Computed values

At the MACE-MPA-0 (machine-learned potential) level, CuAl2-type CuIn₂ shows a min. optical phonon freq. at Γ (imag. as negative) of 60.81 cm⁻¹.

According to r²SCAN+rVV10, BaLaAgSe2S [Cmcm] has an elastic stiffness constant C44 of 21.3 GPa, an elastic stiffness constant C55 of 28.4 GPa and an elastic stiffness constant C66 of 36.1 GPa.

According to SevenNet-l3i5 (machine-learned potential), V₂C [Pnma] has a formation energy per atom of -0.54 eV/atom. Measurements on V2C (phase not stated) find a formation enthalpy of -147.28 kJ/mol, or -0.50881 eV/atom (298 K).

According to HSE06, VNaI₄ [P1̄] has a largest absolute integrated magnetization in any V atomic sphere of 2.02 μB.

At the r2SCAN level, the Sn₂InV₉(010) surface [Cmcm] shows a surface energy of 1.48 J m-2.

At the r2SCAN level, ZrGeSb [P4/nmm] (ε = +2% along [001], all other strain components zero) shows a min. optical phonon freq. at Γ (imag. as negative) of 94.56 cm⁻¹.

At the rVV10 level, GaAlTe₃ [Cmc2₁] shows a harmonic mean of the directional hole effective masses of 0.467 m₀, a polycrystalline shear modulus in the Voigt-Reuss-Hill approximation of 12.56 GPa, an isotropic Young's modulus in the Voigt–Reuss–Hill (VRH) scheme of 33.17 GPa and a νH of 0.320.

According to r2SCAN, Pt₂Ni₅Fe [Pbam] has an atomic volume of 12.1 Å³ per atom.

At the r²SCAN+SOC level, Ga₂Pd₄Mg₃ [P3̄m1] ((0001)-plane biaxial strain: +2.4%, cell clamped out of plane) shows a calculated energy gap of 0.00 eV.

According to r2SCAN, Al₇₂O₇₁N₂₄Se [Cm] has an atomic volume of 9.2 Å³ per atom.

At the r²SCAN+rVV10 level, Nb₂CTeSe [P3m1] shows a N(EF) including spin-orbit coupling of 0.17 per eV per atom.

According to r2SCAN, the RhTcV₆(110) surface [I4/mmm] has a surface energy of 3.29 J m-2.

At the r2SCAN level, In₃Ca₄Ge [Pmm2] shows an elastic stiffness constant C44 of 14.3 GPa, an elastic stiffness constant C55 of 33.1 GPa and an elastic stiffness constant C66 of 36.8 GPa.

At the PBEsol level, LiPt2Al4 [R-3m] shows a K0 of 136 GPa.

According to r²SCAN+U, MoMnSr₂O₆ [I4/m] has an elastic stiffness constant C16 of 13.2 GPa.

At the r²SCAN+rVV10 level, In₃CuSb₂Te₂ [P4̄m2] (T = 300 K) shows a κL of 6.9 W m⁻¹ K⁻¹, a κL (isotopically pure) of 7.0 W m⁻¹ K⁻¹, a phonon thermal conductivity for a grain size of 100 nm of 3.3 W m⁻¹ K⁻¹, a lattice component of thermal diffusivity of 5.5 mm²/s, a volumetric heat capacity at constant volume of 1.25 MJ/(m³ K) and a mode-heat-capacity-weighted average anharmonic linewidth as a percentage of frequency of 1.3.

At the HSE06 level, Ca on Hf's site next to interstitial Li in monoclinic HfO2 [P21/c] (remark: shallow levels aren't counted) shows a min. stable charge state of -1 e.

According to r2SCAN, Ba2Pd6ZnB [R-3m] has a G-modulus of 29.0 GPa, a Young's modulus (Y) of 78.6 GPa, a Poisson's ratio σ of 0.35, a volumetric mass density of 8.44 g/cm³, an incompressibility K of 89.1 GPa and a universal anisotropy index A^U of 0.39.

At the r2SCAN level, Ga₂AgCa₂ [P4/mbm] shows a real permittivity ε′ at 633 nm of -13 and an imaginary part of the dielectric function at 633 nm of 12.

According to r²SCAN+rVV10, ScZn₂CsBr₈ [R3̄] has a magnitude of the Zn quadrupole coupling constant of 11.8 MHz, a Zn NQR frequency ν_NQR (highest line) of 3.53 MHz, a main component Vzz of the EFG tensor at Sc of -0.168 ×10²¹ V/m², an EFG asymmetry parameter η at the Sc site of 0.00, a magnitude of the Sc quadrupole coupling constant of 0.893 MHz and a Sc NQR frequency ν_NQR (highest line) of 0.191 MHz.

According to r2SCAN, TaRh5Ga4 [P4/mmm] (remark: metallic, and in good metals electrons carry most of the heat) has a Pugh's ratio B/G of 2.37, a speed of longitudinal sound waves of 5.49 km/s, a transverse sound velocity of 2.85 km/s, an average sound velocity of 3.19 km/s, a θD of 395 K and an amorphous limit of the lattice thermal conductivity of 1.1 W m⁻¹ K⁻¹.

According to r²SCAN+rVV10, C₆H₈FeN₁₀O₂S₂ [C2/c] has a main component Vzz of the EFG tensor at S of 19.7 ×10²¹ V/m², an EFG asymmetry parameter η at the S site of 0.05, a magnitude of the S quadrupole coupling constant of 33.1 MHz and a S NQR frequency ν_NQR (highest line) of 16.6 MHz.

According to r²SCAN+U, AuCu₂F₆ [C2/c] has a mean Bader basin volume V_Bader of Cu of 9.5 Å3, a mean Bader basin volume V_Bader of Au of 24.2 Å3 and a mean Bader basin volume V_Bader of F of 14.6 Å3.

At the r²SCAN+rVV10 level, P63/mmc MoS2(0001) on P63/mmc MoTe2(0001) shows a work of separation of 0.326 J m-2, a shortest interatomic distance across the interface of 3.64 Å and an interface dipole potential step ΔV of 0.103 eV.

According to r²SCAN+rVV10, TiCe₃Tl₃S₈ [R3̄m] has a magnetization of 0.030 T and a spin polarisation P(EF) of 38 %.

At the r2SCAN level, WN [Cm] shows an absorptive part of the interband relative permittivity at 3 eV of 15 and an absorptive part of the interband relative permittivity at 5 eV of 14.

According to HSE06, andalusite-type Al₂GeO₅ has a magnetization M of 0.00 μ_B/atom.

According to r²SCAN+rVV10, NiTaCs₂Se₄ [C2/c] has a magnitude of the Ni quadrupole coupling constant of 74.9 MHz, a Ni NQR frequency ν_NQR (highest line) of 37.6 MHz, a main component Vzz of the EFG tensor at Ta of -15.2 ×10²¹ V/m², an EFG asymmetry parameter η at the Ta site of 0.33, a magnitude of the Ta quadrupole coupling constant of 1168 MHz and a Ta NQR frequency ν_NQR (highest line) of 247 MHz.

At the r²SCAN+rVV10 level, PdNb₂Te₅ [C2/m] shows a D(EF) of 0.34 per eV per atom.

According to r2SCAN, Zn2GaAl4 [R-3m] has an atomic volume of 15.7 Å³ per atom.

According to r2SCAN, BaMo2O4(PO4)2 [P21/c] (at 300 K) has a median phonon MFP for thermal transport of 14 nm, a median phonon group velocity (heat-carrying modes) of 2.3 km/s and a median phonon lifetime (heat-carrying modes) of 6.4 ps.

According to r2SCAN, B8O [Pm] has a 1D u_rms(B) at 0 K of 0.049 Å and a 1D u_rms(O) at 0 K of 0.046 Å.